Calculated properties

CsCoCl3 [P63/mmc] by r²SCAN+U => net moment 0.00 μB per formula unit
barium oxide Ba2O [P3m1] by r2SCAN meta-GGA => net moment 0.0 μB per formula unit
Zr2CaO2N2 [Pnma] by rev-vdW-DF2 => net moment 0.00 μB per formula unit
minium (Pb3O4) by HSE06 hybrid DFT => net moment 0.00 μB per formula unit
indium niobium oxide InNbO4 [P2/c] by r²SCAN+rVV10 => net moment 0.00 μB per formula unit
indium gallium selenide InGa7Se11 [P1] by r²SCAN+rVV10 => net moment 0.00 μB per formula unit
strontium magnesium oxide Sr2Mg3O5 [P-1] by r2SCAN meta-GGA => net moment 0.00 μB per formula unit
potassium sodium lutetium oxide K3Na3Lu8O15 [C2/m] by r²SCANh => net moment 0.00 μB per formula unit
CuO [P21/c] by r²SCAN+U => net moment 0.00 μB per formula unit
spinel CdY2S4 [Fd-3m] by r2SCAN meta-GGA => net moment 0.00 μB per formula unit
MgCu2GeSe4 [Pmn2_1] by r²SCAN+rVV10 => net moment 0.00 μB per formula unit
Mg2La4N4S [P-3m1] by r²SCAN+rVV10 => net moment 0.00 μB per formula unit
Mn-Cu-Hg compound MnCu4Hg5 [P4/mmm] by vdW-DF2 (remark: another spin order may be lower) => net moment 3.83 μB per formula unit
TiCuGdLaO6 [P2_1] by r²SCAN+U (remark: the magnetic order is undecided) => net moment 0.00 μB per formula unit
Eu-Ir-Tl compound Eu4IrTl [F-43m] by PBE+U (remark: another spin order may be lower) => net moment 29.0 μB per formula unit
nickel germanide Ni5Ge [Cmmm] by r2SCAN meta-GGA => net moment 1.84 μB per formula unit